crystal; space group; theory; film's extinction coefficient k at 193 nm; film's refractive index n at 193 nm
Ag3Au5; Cmmm; r2SCAN, with independent particles; 1.20; 1.37
Zr5Sn3B; P63/mcm; r2SCAN, with independent particles; 2.56; 1.81